{"compound": "orthorhombic AsCa2MgP", "space_group": "Cmc21, no. 36", "method": "r2SCAN shifted to the HSE06 gap", "theoretical blueshift of the absorption onset from the bandgap [eV]": 0.44, "optical absorption edge at 10 μm⁻¹ (direct transitions only) [eV]": 2.95, "absorption coefficient at 589 nm from direct transitions [per μm]": 0.00, "ideal solar cell efficiency for a 0.5 μm thick absorber with direct absorption only [%]": 11.6}
{"compound": "monoclinic RhSSn", "space_group": "P21/c, no. 14", "method": "r2SCAN shifted to the HSE06 gap", "theoretical blueshift of the absorption onset from the bandgap [eV]": 0.38, "optical absorption edge at 10 μm⁻¹ (direct transitions only) [eV]": 1.20, "absorption coefficient at 589 nm from direct transitions [per μm]": 38, "ideal solar cell efficiency for a 0.5 μm thick absorber with direct absorption only [%]": 13.2}
{"compound": "SrCr(PO4)2", "space_group": "P-1", "method": "r2SCAN+U shifted to the HSE06 gap", "theoretical blueshift of the absorption onset from the bandgap [eV]": 0.05, "optical absorption edge at 10 μm⁻¹ (direct transitions only) [eV]": 2.52, "absorption coefficient at 589 nm from direct transitions [per μm]": 5.1, "ideal solar cell efficiency for a 0.5 μm thick absorber with direct absorption only [%]": 25.7}
{"compound": "monoclinic Bi4O11V2", "space_group": "C2, no. 5", "method": "r2SCAN shifted to the HSE06 gap", "theoretical blueshift of the absorption onset from the bandgap [eV]": 0.31, "optical absorption edge at 10 μm⁻¹ (direct transitions only) [eV]": 3.73, "absorption coefficient at 589 nm from direct transitions [per μm]": 0.00, "ideal solar cell efficiency for a 0.5 μm thick absorber with direct absorption only [%]": 4.9}
{"compound": "TlPbSCl", "space_group": "P3m1", "method": "r2SCAN+rVV10 shifted to the HSE06 gap", "theoretical blueshift of the absorption onset from the bandgap [eV]": 0.37, "optical absorption edge at 10 μm⁻¹ (direct transitions only) [eV]": 2.98, "absorption coefficient at 589 nm from direct transitions [per μm]": 1.5, "ideal solar cell efficiency for a 0.5 μm thick absorber with direct absorption only [%]": 18.9}
{"compound": "triclinic Br3CsP", "space_group": "P-1, no. 2", "method": "r2SCAN+rVV10 shifted to the HSE06 gap", "theoretical blueshift of the absorption onset from the bandgap [eV]": 0.04, "optical absorption edge at 10 μm⁻¹ (direct transitions only) [eV]": 3.40, "absorption coefficient at 589 nm from direct transitions [per μm]": 0.00, "ideal solar cell efficiency for a 0.5 μm thick absorber with direct absorption only [%]": 9.3}
{"compound": "gamma-germanium(II) selenide", "method": "r2SCAN+rVV10 shifted to the HSE06 gap", "theoretical blueshift of the absorption onset from the bandgap [eV]": 0.61, "optical absorption edge at 10 μm⁻¹ (direct transitions only) [eV]": 1.27, "absorption coefficient at 589 nm from direct transitions [per μm]": 31, "ideal solar cell efficiency for a 0.5 μm thick absorber with direct absorption only [%]": 1.4}
{"compound": "trigonal BaBiGa", "space_group": "P3m1, no. 156", "method": "r2SCAN+rVV10 shifted to the HSE06 gap", "theoretical blueshift of the absorption onset from the bandgap [eV]": 0.32, "optical absorption edge at 10 μm⁻¹ (direct transitions only) [eV]": 0.74, "absorption coefficient at 589 nm from direct transitions [per μm]": 54, "ideal solar cell efficiency for a 0.5 μm thick absorber with direct absorption only [%]": 8.8}
{"compound": "orthorhombic perovskite NaO3Os", "method": "r2SCAN shifted to the HSE06 gap", "theoretical blueshift of the absorption onset from the bandgap [eV]": 0.29, "optical absorption edge at 10 μm⁻¹ (direct transitions only) [eV]": 2.09, "absorption coefficient at 589 nm from direct transitions [per μm]": 12, "ideal solar cell efficiency for a 0.5 μm thick absorber with direct absorption only [%]": 21.4}
{"compound": "orthorhombic Ag5LaTe4", "space_group": "Immm, no. 71", "method": "r2SCAN+rVV10 shifted to the HSE06 gap", "theoretical blueshift of the absorption onset from the bandgap [eV]": 0.06, "optical absorption edge at 10 μm⁻¹ (direct transitions only) [eV]": 1.98, "absorption coefficient at 589 nm from direct transitions [per μm]": 12, "ideal solar cell efficiency for a 0.5 μm thick absorber with direct absorption only [%]": 19.7}
{"compound": "Rb3Bi2NpSe6", "space_group": "C2/m", "method": "r2SCAN+rVV10 shifted to the HSE06 gap", "theoretical blueshift of the absorption onset from the bandgap [eV]": 0.48, "optical absorption edge at 10 μm⁻¹ (direct transitions only) [eV]": 3.68, "absorption coefficient at 589 nm from direct transitions [per μm]": 0.00, "ideal solar cell efficiency for a 0.5 μm thick absorber with direct absorption only [%]": 9.9}
{"compound": "triclinic K2MgO12Pu3", "space_group": "P-1, no. 2", "method": "r2SCAN shifted to the HSE06 gap", "theoretical blueshift of the absorption onset from the bandgap [eV]": 0.00, "absorption coefficient at 589 nm from direct transitions [per μm]": 0.00, "ideal solar cell efficiency for a 0.5 μm thick absorber with direct absorption only [%]": 12.2}
{"compound": "triclinic FeMn2MoO6", "space_group": "P1, no. 1", "method": "r2SCAN+U shifted to the HSE06 gap", "theoretical blueshift of the absorption onset from the bandgap [eV]": 0.08, "optical absorption edge at 10 μm⁻¹ (direct transitions only) [eV]": 2.04, "absorption coefficient at 589 nm from direct transitions [per μm]": 11, "ideal solar cell efficiency for a 0.5 μm thick absorber with direct absorption only [%]": 29.8}
{"compound": "monoclinic CuLa2OP2", "space_group": "C2/m, no. 12", "method": "r2SCAN shifted to the HSE06 gap", "theoretical blueshift of the absorption onset from the bandgap [eV]": 0.18, "absorption coefficient at 589 nm from direct transitions [per μm]": 17, "ideal solar cell efficiency for a 0.5 μm thick absorber with direct absorption only [%]": 5.3}
{"compound": "Rb2Li4BiSb", "space_group": "Pmm2", "method": "r2SCAN shifted to the HSE06 gap+SOC", "theoretical blueshift of the absorption onset from the bandgap [eV]": 0.38, "optical absorption edge at 10 μm⁻¹ (direct transitions only) [eV]": 2.25, "absorption coefficient at 589 nm from direct transitions [per μm]": 7.4, "ideal solar cell efficiency for a 0.5 μm thick absorber with direct absorption only [%]": 22.4}
{"compound": "CsPrSiTe4", "space_group": "P21/m", "method": "r2SCAN+rVV10 shifted to the HSE06 gap", "remark": "4f levels left out", "theoretical blueshift of the absorption onset from the bandgap [eV]": 0.59, "optical absorption edge at 10 μm⁻¹ (direct transitions only) [eV]": 2.66, "absorption coefficient at 589 nm from direct transitions [per μm]": 0.70, "ideal solar cell efficiency for a 0.5 μm thick absorber with direct absorption only [%]": 15.3}